strontium plumbate (SrPbO$_{3}$) [#12]
functional: r2SCAN+rVV10
unit cell volume (20 atoms): 325.2 Å³

Co$_{2}$Ga$_{3}$ [#164]
functional: SevenNet-0 (machine-learned potential)
unit cell volume (5 atoms): 68.53 Å³

Sc$_{7}$V$_{9}$O$_{24}$ [#1]
functional: r2SCAN+U
unit-cell volume: 442.0 Å³
number of formula units Z: 1

Ir$_{5}$NiSi$_{6}$ [#12]
functional: MACE-MPA-0 (machine-learned potential)
unit-cell volume (Z = 2): 328.3 Å³

GeSiCSn [#25]
functional: PET-MAD-S 1.6 (machine-learned potential)
unit cell volume (4 atoms): 72.47 Å³
volume per atom: 18.12 Å³

B6As [R-3m]
functional: DFT-r2SCAN
cell volume V (hexagonal axes, Z = 6): 387.7 Å³

RuRh$_{3}$ [#139]
functional: r2SCAN-L
volume of the conventional unit cell: 111.7 Å³
number of atoms in the cell: 8

Hg3Tl4S2 [C2/m]
functional: r2SCAN+rVV10
cell volume V (18 atoms): 511.2 Å³
volume per atom: 28.40 Å³

Ca$_{3}$BiNbO$_{7}$ [#107]
functional: DFT-PBE
conventional cell volume (24 atoms): 415.7 Å³

NaAg3Cl3Br [P4/mmm]
functional: DFT-PBEsol
unit cell volume: 170.0 Å³
number of formula units Z: 1

V$_{2}$FePd$_{5}$ [#139]
functional: DFT-PBEsol
unit cell volume: 221.0 Å³
number of formula units Z: 2

MgY$_{2}$HfO$_{6}$ [#146]
functional: DFT-HSE06
unit-cell volume (hexagonal axes): 381.5 Å³
number of atoms in the cell: 30

lithium metathioborate (LiBS$_{2}$) [#122]
functional: DFT-r2SCAN
volume of the unit cell: 236.2 Å³
number of atoms in the cell: 16

LuTaPtZn [#99]
functional: PET-MAD-S 1.6 (machine-learned potential)
unit cell volume: 72.29 Å³
number of formula units Z: 1
volume per atom: 18.07 Å³

BaPd4Ga6 [P-6m2]
functional: DFT-r2SCAN
conventional cell volume (Z = 1): 196.7 Å³

silver tetrafluoroaurate (AgAuF$_{4}$) [#12]
functional: DFT-r2SCAN
unit cell volume: 194.8 Å³
number of formula units Z: 2

Ag$_{8}$GeS$_{6}$ [#31]
functional: DFT-r2SCAN
unit cell volume (Z = 2): 604.8 Å³

rock-salt YBi [Fm-3m]
functional: r2SCAN+D4
unit cell volume: 250.4 Å³
number of atoms in the cell: 8

B3Al5As3P5 [R3m]
functional: PET-MAD-S 1.6 (machine-learned potential)
cell volume (hexagonal axes): 861.9 Å³
number of atoms in the cell: 48
volume per atom: 17.96 Å³

Mg$_{3}$ZnS$_{3}$Se [#25]
functional: DFT-r2SCAN
unit-cell volume: 180.8 Å³
number of formula units Z: 1
volume per atom: 22.60 Å³

Sc$_{2}$InTe$_{2}$S$_{2}$ [#12]
functional: DFT (LDA)
unit cell volume (Z = 2): 350.5 Å³

ScAlO3 [C2/m]
functional: DFT-PBEsol
unit cell volume: 224.3 Å³
number of formula units Z: 4

Ta$_{4}$C$_{3}$Si [#194]
functional: DFT-PBEsol
unit cell volume: 195.5 Å³
number of formula units Z: 2
volume per atom: 12.22 Å³

Cr$_{3}$Mn$_{4}$ [#139]
functional: MEAM (force field)
unit cell volume (Z = 2): 171.4 Å³
volume per atom: 12.24 Å³